First-principles data

YScRu (P-62m) by r2SCAN meta-GGA -> Vzz(Y) -3.00 ×10²¹ V/m², (Vxx − Vyy)/Vzz at the Y site 0.61, Vzz(Sc) -1.18 ×10²¹ V/m², (Vxx − Vyy)/Vzz at the Sc site 0.15, magnitude of e²qQ/h at the Sc site 6.29 MHz, highest pure quadrupole resonance frequency of scandium 1.34 MHz
hexagonal Rh3GaB (rhodium gallium boride) (P63/mmc) by r2SCAN meta-GGA -> Vzz(B) 0.23 ×10²¹ V/m², (Vxx − Vyy)/Vzz at the B site 0.00, magnitude of e²qQ/h at the B site 0.226 MHz, highest pure quadrupole resonance frequency of boron 0.113 MHz